First-principles data

crystal & symmetry & theory & result \\
\hline
rhombohedral ordered GaP$_{0.5}$Sb$_{0.5}$ & R3m, #160 & PBEsol & conventional cell volume (hexagonal axes, 24 atoms) 580.4 Å³ \\
monoclinic chlorine nitrate (NO$_{3}$Cl) & P2$_{1}$, #4 & r2SCAN+D4 & conventional cell volume 164.5 Å³; number of formula units Z 2 \\
orthorhombic gallium(II) oxide (GaO) & Imm2, #44 & vdW-DF3-opt1 & conventional cell volume (Z = 4) 121.3 Å³ \\
cubic Hf$_{2}$VPt & Fm$\bar{3}$m, #225 & r2SCAN+D3(BJ) & conventional cell volume 280.4 Å³; number of formula units Z 4; volume per atom 17.52 Å³ \\